We ran r2SCAN+U+rVV10 on C6H20CuNiO16 (space group P-1) and found that its energy above the convex hull is 46 meV/atom and its mass density is 2.18 g/cc.

When C11H16N6O6 (space group P-1) is calculated with r2SCAN+rVV10, the energy above the convex hull is 101 meV/atom, the cohesive energy per atom is 4.80 eV atom⁻¹ and the mass density is 1.58 g/cc.

We ran r²SCAN on Na3NiRh3S8 (space group R-3m) and found that its energy above the convex hull is 22 meV/atom, its cohesive energy per atom is 4.01 eV atom⁻¹ and its mass density is 4.15 g/cc.

When LiUO3 (space group R3c) is calculated with r2SCAN+U, the energy above the convex hull is 0.0 meV/atom and the mass density is 7.60 g/cc.

Measurements on Hg3SiS2F6 (β, hexagonal) find a density of 6.73 g/cm³ (experimental density). We ran r2SCAN+rVV10 on Hg3SiS2F6 (space group P-3m1) and found that its energy above the convex hull is 53 meV/atom, its cohesive energy per atom is 3.53 eV atom⁻¹, its mass density is 6.59 g/cc and its ΔEf with SOC is -1.989 eV atom⁻¹.

When LiCu3Br4 (space group I-42m) is calculated with r²SCAN, the energy above the convex hull is 40 meV/atom, the cohesive energy per atom is 3.00 eV atom⁻¹ and the mass density is 4.64 g/cc.

When CsAlSi3O8 (space group P-1) is calculated with r²SCAN, the energy above the convex hull is 1 meV/atom, the cohesive energy per atom is 6.20 eV atom⁻¹ and the mass density is 3.18 g/cc.

We ran r2SCAN+rVV10 on C14H14FNO2 (space group P-1) and found that its energy above the convex hull is 187 meV/atom, its cohesive energy per atom is 5.00 eV atom⁻¹ and its mass density is 1.48 g/cc.

When Li5Nb6O18 (space group P1) is calculated with r²SCAN, the energy above the convex hull is 54 meV/atom, the cohesive energy per atom is 6.08 eV atom⁻¹ and the mass density is 4.57 g/cc.

We ran r2SCAN+rVV10 on Cs3HI2 (space group P-3m1) and found that its energy above the convex hull is 58 meV/atom, its cohesive energy per atom is 2.51 eV atom⁻¹, its mass density is 3.82 g/cc and its ΔEf with SOC is -1.235 eV atom⁻¹.

We ran r²SCAN on Zr3PS3 (space group I4132) and found that its energy above the convex hull is 0.0 meV/atom, its cohesive energy per atom is 5.97 eV atom⁻¹ and its mass density is 4.70 g/cc.

When Li4FeCr3O8 (space group C2/m) is calculated with r2SCAN+U, the energy above the convex hull is 7 meV/atom and the mass density is 4.32 g/cc.

When C17H15NS (space group P21) is calculated with r2SCAN+rVV10, the energy above the convex hull is 167 meV/atom, the cohesive energy per atom is 5.12 eV atom⁻¹ and the mass density is 1.35 g/cc.

When Th3PuO8 (space group R-3m) is calculated with r²SCAN, the energy above the convex hull is 12 meV/atom, the cohesive energy per atom is 7.68 eV atom⁻¹, the mass density is 10.35 g/cc and the ΔEf with SOC is -4.034 eV atom⁻¹.

When C4H6Mn2O6 (space group P21/c) is calculated with r2SCAN+U+rVV10, the energy above the convex hull is 76 meV/atom and the mass density is 2.53 g/cc.

When Tm4N2S3 (space group C2/m) is calculated with r²SCAN (remark: 4f levels left out), the energy above the convex hull is 0.0 meV/atom and the mass density is 7.35 g/cc.

We ran r²SCAN on CsAlF4·2H2O (space group C2/c) and found that its energy above the convex hull is 0.0 meV/atom, its cohesive energy per atom is 4.26 eV atom⁻¹ and its mass density is 3.20 g/cc.

When K2TlUBr6 (space group C2/m) is calculated with r2SCAN+U, the energy above the convex hull is 56 meV/atom and the mass density is 4.13 g/cc.

When Y3PdGe2 (space group Pnma) is calculated with r²SCAN, the energy above the convex hull is 17 meV/atom, the cohesive energy per atom is 5.03 eV atom⁻¹ and the mass density is 6.14 g/cc.

We ran r²SCAN on FrSr2Nb3O10 (space group P4/mmm) and found that its energy above the convex hull is 0.0 meV/atom, its mass density is 5.74 g/cc and its ΔEf with SOC is -3.057 eV atom⁻¹.

When C26H26Cd2N4O10 (space group P-1) is calculated with r2SCAN+rVV10, the energy above the convex hull is 151 meV/atom, the cohesive energy per atom is 4.97 eV atom⁻¹ and the mass density is 1.99 g/cc.

When Cs4SrSn3Se9 (space group R3) is calculated with r2SCAN+rVV10, the energy above the convex hull is 0.0 meV/atom, the cohesive energy per atom is 3.50 eV atom⁻¹, the mass density is 4.72 g/cc and the ΔEf with SOC is -1.159 eV atom⁻¹.

We ran r2SCAN+rVV10 on C14H8Fe2N2O8Se2 (space group P21) and found that its energy above the convex hull is 366 meV/atom, its cohesive energy per atom is 5.16 eV atom⁻¹ and its mass density is 2.28 g/cc.

When NaRuH2Cl8 (space group C2/m) is calculated with r2SCAN+rVV10, the energy above the convex hull is 7 meV/atom, the cohesive energy per atom is 2.83 eV atom⁻¹ and the mass density is 2.54 g/cc.

When LiSr2BiS4 (space group Imma) is calculated with r²SCAN, the energy above the convex hull is 54 meV/atom, the cohesive energy per atom is 4.01 eV atom⁻¹, the mass density is 4.36 g/cc and the ΔEf with SOC is -1.556 eV atom⁻¹.

We ran r2SCAN+rVV10 on KMnSbSe3 (space group P21/m) and found that its energy above the convex hull is 16 meV/atom, its cohesive energy per atom is 3.38 eV atom⁻¹, its mass density is 4.23 g/cc and its ΔEf with SOC is -0.832 eV atom⁻¹.

We ran r²SCAN on BaTcO4Cl (space group C2/m) and found that its energy above the convex hull is 47 meV/atom, its cohesive energy per atom is 5.13 eV atom⁻¹ and its mass density is 3.41 g/cc.

When BaAg2GeSe2S2 (space group C2) is calculated with r2SCAN+rVV10, the energy above the convex hull is 4 meV/atom, the cohesive energy per atom is 3.91 eV atom⁻¹ and the mass density is 5.41 g/cc.

We ran r²SCAN on SrGa2P2 (space group R-3m) and found that its energy above the convex hull is 12 meV/atom, its cohesive energy per atom is 3.64 eV atom⁻¹ and its mass density is 4.29 g/cc.

When Sr4Mn3O8Cl2 (space group I4/mmm) is calculated with r2SCAN+U+rVV10, the energy above the convex hull is 0.0 meV/atom and the mass density is 5.01 g/cc.

We ran r²SCAN on PaIrS4 (space group Cccm) and found that its energy above the convex hull is 33 meV/atom, its cohesive energy per atom is 5.43 eV atom⁻¹, its mass density is 6.83 g/cc and its ΔEf with SOC is -1.216 eV atom⁻¹.

We ran r2SCAN+rVV10 on FrCuThS3 (space group Cmcm) and found that its energy above the convex hull is 0.0 meV/atom, its mass density is 6.08 g/cc and its ΔEf with SOC is -1.688 eV atom⁻¹.